Crystal & Space group & Case & Theory & Remark & Result \\
\hline
orthorhombic K$_{4}$AuI$_{3}$ & Cmmm & - & r2SCAN+rVV10 shifted to the HSE06 gap & - & real part of the refractive index for E ∥ a at 589 nm 1.91; real part of the refractive index for E ∥ b at 589 nm 1.91; refractive index along the c axis at 589 nm 1.92 \\
rhombohedral SrNiF$_{6}$ & R$\bar{3}$ & - & r2SCAN meta-GGA & - & formation enthalpy -2.69 eV per atom \\
I-4 BPO4(100) on Fm-3m LaP(100) & - & - & r2SCAN+rVV10 with HSE06 band edges & - & valence band offset E$_{v}$(BPO$_{4}$) − E$_{v}$(LaP) -8.07 eV; conduction band offset E$_{c}$(BPO$_{4}$) − E$_{c}$(LaP) 1.50 eV \\
Ag5Se & Cmmm & - & r2SCAN meta-GGA & - & optical absorption per unit volume of a small spherical particle in water between 400 and 700 nm 21 μm²/μm³; optical absorption per unit volume of a small spherical particle in water between 700 and 1350 nm 7.3 μm²/μm³ \\
Al$_{0.6875}$Ga$_{0.3125}$P$_{0.8125}$Sb$_{0.1875}$/Ge heterojunction, (110) orientation, at the in-plane lattice constant of Ge & - & - & HSE06 + spin-orbit coupling & this method failed a lab check: barrier for electrons & conduction band offset E$_{c}$(Ge) − E$_{c}$(Al$_{0.6875}$Ga$_{0.3125}$P$_{0.8125}$Sb$_{0.1875}$) 0.050 eV \\
Pm$\bar{3}$m RuAl(110)/P3$_{1}$21 GeO$_{2}$(10$\bar{1}$1) junction & - & - & r2SCAN+rVV10 & - & shortest nearest-neighbour distance across the interface 1.87 angstrom \\
orthorhombic zinc silicon nitride & Pna2$_{1}$ & Pt-on-Zn substitution, on 1 of 8 sublattice sites & r2SCAN meta-GGA & - & total spin moment per cell 2 μB; maximum atom-resolved spin moment 0.942 μB \\
Ti3OsIr & Cmcm & - & r2SCAN meta-GGA & - & mean atomic volume 15.0 A^3/atom \\
trigonal TaFeCo$_{4}$ & P3m1 & - & r2SCAN meta-GGA & - & net magnetization 1.51 μB/atom \\
triclinic C$_{4}$H$_{5}$N$_{3}$Se & P$\bar{1}$ & at a pressure of 3 GPa & r2SCAN+D3(BJ) & - & longest center-to-vertex distance in the N coordination polyhedron 1.317 angstrom; volume strain ε$_{V}$ -14.02 % \\
rhombohedral ordered ZnTe$_{0.2}$Se$_{0.8}$ & R3m & - & r2SCAN meta-GGA & signs depend on the cell's orientation & second-harmonic generation coefficient d33 35.6 pm/V; second-harmonic generation coefficient d22 -23.6 pm/V; second-harmonic generation coefficient d31 -15.2 pm/V \\
orthorhombic Ti$_{3}$Ta & Imm2 & - & r2SCAN meta-GGA & - & shortest Ti–Ta bond length 2.76 angstrom; d$_{NN}$(Ti–Ti) 2.78 angstrom \\
Sn3GeBr8 & R-3m & - & r2SCAN+rVV10 & - & formation enthalpy -0.72 eV per atom \\
orthorhombic LaRuIrAsP & C222$_{1}$ & - & r2SCAN meta-GGA & - & mean atomic volume 18.7 A^3/atom \\
Ga$_{0.4375}$Al$_{0.5625}$N/Al$_{0.9375}$In$_{0.0625}$N heterojunction, (0001) orientation, at the in-plane lattice constant of AlN & - & - & HSE06 + spin-orbit coupling & this method failed a lab check: barrier for holes & valence band offset E$_{v}$(Ga0.4375Al0.5625N) − E$_{v}$(Al0.9375In0.0625N) 0.167 eV \\
TaMo3 & Cmmm & - & r2SCAN meta-GGA & - & ω$_{p}$ 7.21 eV; RMS Fermi velocity 8.33 ×10⁵ m/s; λ × ρ$_{0}$ 8.26 ×10⁻¹⁶ Ω m²; smallest intraband plasma frequency 7.00 eV; largest principal value of ω$_{p}$ 7.33 eV; electrical resistivity times electron mean free path (ρ·λ) for transport along the best axis 7.98 ×10⁻¹⁶ Ω m² \\